Computed values

compound & space group & theory & remark & result \\
\hline
Ca2MgSb2 & Cmc21 & HSE06+SOC & - & undoped Seebeck coefficient with scattering by density of states (900 K) -132 μV/K \\
BaVN$_2$ & Cmce, no. 64 & r2SCAN+SOC & The undoped crystal's own electrons and holes change the coefficient by 10 μV/K or more up to 10¹⁸ per cm³ at 300 K, up to 10²⁰ at 600 K and up to 10²¹ at 900 K, and the second set's often at heavier doping and lower temperature too. Those values, of which some even have their sign reversed, hang on the gap, and on giving electrons and holes the same relaxation time. r2SCAN usually makes a gap too narrow & undoped Seebeck coefficient with scattering by density of states (300 K) 497 μV/K; undoped Seebeck coefficient with scattering by density of states (600 K) 207 μV/K; undoped Seebeck coefficient with scattering by density of states (900 K) 67 μV/K \\
rock salt DySb & - & r2SCAN+SOC & The undoped crystal's own electrons and holes change the coefficient by 10 μV/K or more up to 10²¹ per cm³ at 300 K, up to 10²¹ at 600 K and up to 10²¹ at 900 K, and the second set's often at heavier doping and lower temperature too. Those values, of which some even have their sign reversed, hang on the overlap, and on giving electrons and holes the same relaxation time. r2SCAN can close a real gap. In the DFT code and without spin-orbit coupling, HSE06 gives these bands no gap & undoped Seebeck coefficient with scattering by density of states (300 K) -4 μV/K; undoped Seebeck coefficient with scattering by density of states (600 K) -6 μV/K; undoped Seebeck coefficient with scattering by density of states (900 K) -8 μV/K \\
Bi4TeS5 & C2/m & HSE06+SOC & - & undoped Seebeck coefficient with scattering by density of states (300 K) -429 μV/K; undoped Seebeck coefficient with scattering by density of states (600 K) -282 μV/K; undoped Seebeck coefficient with scattering by density of states (900 K) -221 μV/K \\
Cu$_3$SbS$_3$ & P2$_1$2$_1$2$_1$, no. 19 & HSE06+SOC & - & undoped Seebeck coefficient with scattering by density of states (900 K) -480 μV/K \\
YPd$_2$Bi & Fm$\bar{3}$m, no. 225 & HSE06+SOC & - & undoped Seebeck coefficient with scattering by density of states (300 K) 12 μV/K; undoped Seebeck coefficient with scattering by density of states (600 K) 24 μV/K; undoped Seebeck coefficient with scattering by density of states (900 K) 29 μV/K \\
Ba$_2$CdAs$_2$ & Cmc2$_1$, no. 36 & r2SCAN+SOC & The undoped crystal's own electrons and holes change the coefficient by 10 μV/K or more up to 10¹⁸ per cm³ at 900 K, and the second set's often at heavier doping and lower temperature too. Those values hang on the gap, and on giving electrons and holes the same relaxation time. r2SCAN usually makes a gap too narrow. HSE06 gives these bands a gap of 1.03 eV & undoped Seebeck coefficient with scattering by density of states (600 K) -622 μV/K; undoped Seebeck coefficient with scattering by density of states (900 K) -429 μV/K \\
Y3In3HfSe8 & R-3m & HSE06+SOC & - & undoped Seebeck coefficient with scattering by density of states (300 K) 939 μV/K; undoped Seebeck coefficient with scattering by density of states (600 K) 499 μV/K; undoped Seebeck coefficient with scattering by density of states (900 K) 349 μV/K \\
Cu2ZnSiSeS3 & Cm & r2SCAN+SOC & - & undoped Seebeck coefficient with scattering by density of states (900 K) -781 μV/K \\
Ca$_4$Sb$_2$S & I$\bar{4}$2d, no. 122 & HSE06+SOC & - & undoped Seebeck coefficient with scattering by density of states (900 K) 760 μV/K \\
Cu$_3$PSe$_2$S$_2$ & Pmn2$_1$, no. 31 & HSE06+SOC & - & undoped Seebeck coefficient with scattering by density of states (900 K) 112 μV/K \\
MgGeSe2 & P-3m1 & r2SCAN+SOC & The undoped crystal's own electrons and holes change the coefficient by 10 μV/K or more up to 10¹⁸ per cm³ at 900 K, and the second set's often at heavier doping and lower temperature too. Those values hang on the gap, and on giving electrons and holes the same relaxation time. r2SCAN usually makes a gap too narrow. HSE06 gives these bands a gap of 1.33 eV & undoped Seebeck coefficient with scattering by density of states (600 K) -893 μV/K; undoped Seebeck coefficient with scattering by density of states (900 K) -567 μV/K \\